Calculations on tetragonal Fe4BN5 [I-4] with r²SCAN yield a net magnetic moment of 0.0 μB/atom. Calculations on orthorhombic ZrSi2 [Cmcm] with r²SCAN yield a net magnetic moment of 0.0 μB/atom. With PBE, we obtain for triclinic MnCrF6 [P-1] a net magnetic moment of 0.0 μB/atom. With LDA, we obtain for hexagonal LiMn3Co3P4 [P-6m2] (remark: the magnetic order is undecided) a net magnetic moment of 0.1 μB/atom. Calculations on Bi3ScO3F6 [R-3] with r²SCAN yield a net magnetic moment of 0.0 μB/atom. Calculations on Ba2InNbO6 [Fm-3m] with r2SCANh yield a net magnetic moment of 0.0 μB/atom. With r2SCAN+U, we obtain for triclinic Ba2Co2O5 [P-1] a net magnetic moment of 0.1 μB/atom. With HSE06, we obtain for Cu3TaSe3S [R3m] a net magnetic moment of 0.0 μB/atom. With r2SCAN+rVV10, we obtain for ZrGeTe3 [R3m] a net magnetic moment of 0.0 μB/atom. Calculations on tetragonal Cs2KVF6 [I4/mmm] with PBE yield a net magnetic moment of 0.2 μB/atom. Calculations on Cd2SiS4 [P-42m] with r²SCAN yield a net magnetic moment of 0.0 μB/atom. With r²SCAN, we obtain for hexagonal Na3CuSn2S6 [P6_3] a net magnetic moment of 0.0 μB/atom.